Calculated properties

[r²SCAN] Ge2 Pd1 Si1 Sr1 (No. 107): unit cell volume (10 atoms) = 198.9 Å³, volume per atom = 19.89 Å³
[r2SCAN-L] Ca2 Pb1 Se2 Sr1 Te2 (No. 10): unit cell volume = 250.6 Å³, number of atoms in the cell = 8
[MACE-MPA-0 (machine-learned potential)] barium strontium bismuth oxide (Ba₂Sr₄Bi₃O₂) (No. 139): cell volume V (22 atoms) = 739.7 Å³
[rev-vdW-DF2] Bi4 Ge1 Se7 (No. 164): unit cell volume = 334.1 Å³, number of atoms in the cell = 12
[r²SCAN] Cs2KHTe2O8 (C2/m): unit cell volume (Z = 2) = 561.0 Å³
[SevenNet-0 (machine-learned potential)] intermetallic MoNi₅ (No. 65): conventional cell volume = 138.5 Å³, number of formula units Z = 2, volume per atom = 11.54 Å³
[PBEsol] scandium tantalate (No. 14): unit-cell volume (12 atoms) = 142.1 Å³, volume per atom = 11.84 Å³
[PBE] samarium chromium germanide (SmCrGe) (No. 62): cell volume (12 atoms) = 252.8 Å³